Calculations on RhRb3CsO4 (#8) with r²SCAN (remark: another spin order may be lower) yield a net magnetic moment of 3.00 μB per formula unit. With r²SCAN, we obtain for Y4As3S (#139) a net magnetic moment of 0.00 μB/formula unit. Calculations on LaSb3O9 (#11) with r²SCAN yield a net moment of 0.00 μB per formula unit. Calculations on Ni3Ag2CuO6 (#12) with GGA-PBEsol (remark: doubtful: it relaxed to a cell whose proportions differ from the given one's by over 8%; another spin order may be lower) yield a total magnetic moment of 2.58 μB per formula unit. Calculations on CoMn2B2 (#127) with r²SCAN yield a total magnetic moment of 6.94 μB per formula unit. Calculations on FeMgBr4 (#166) with r2SCAN+rVV10 yield a net magnetic moment of 0.00 μB/formula unit. Calculations on LiGeBS4 (#82) with r²SCAN yield a magnetic moment per formula unit of 0.00 μB. With r2SCAN+rVV10, we obtain for InNb (#129) a magnetic moment per formula unit of 0.00 μB. With r2SCAN+rVV10, we obtain for UPSe (#129) (remark: the magnetic order is undecided) a magnetic moment of 2.48 μB per formula unit. Calculations on Sn3V4Nb2C3 (#15) with r²SCAN yield a magnetic moment of 0.00 μB/formula unit. Calculations on Ga8Ni3Co4Li3 (#65) with GGA-PBEsol (remark: the magnetic order is undecided) yield a total spin moment of 0.00 μB/formula unit. With HSE06+D3, we obtain for CoSi4O10 (#130) (remark: another spin order may be lower) a net magnetic moment of 3.0 μB/formula unit.